First-principles data

Compound & Space group & Functional & Remark & Formation enthalpy [eV atom⁻¹] \\
\hline
FeO$_2$Tl & R3, rhombohedral & r2SCAN+U & - & -1.3 \\
Ni2GeSi & Pmm2 & RPBE & doubtful: it includes the strain energy of another functional's geometry & -0.3 \\
CaH$_5$La & R-3m, rhombohedral & DFT (r2SCAN) & - & -0.7 \\
Ba$_2$N$_2$Zn & I4/mmm, tetragonal & DFT (PBEsol) & - & -0.5 \\
SnAs2Se4 & R-3m & r2SCAN+rVV10 & - & -0.2 \\
3R-CaGe2 & R-3m & SCAN & doubtful: it includes the strain energy of another functional's geometry & -0.5 \\
MoPt & Pmma, orthorhombic & PW91 & - & -0.3 \\
As$_8$FeO$_{24}$Pb$_3$ & P2/m, monoclinic & r2SCAN+U & - & -1.5 \\
Co2V3O10 & C2/m & DFT (r2SCAN) & - & -2.0 \\
AuCoO$_2$ & R-3m, rhombohedral & r2SCAN+rVV10 & - & -1.0 \\
F$_2$OTi & P2/m, monoclinic & DFT (r2SCAN) & - & -3.5 \\
IIrLa$_2$ & R-3m, rhombohedral & r2SCAN+rVV10 & - & -1.2 \\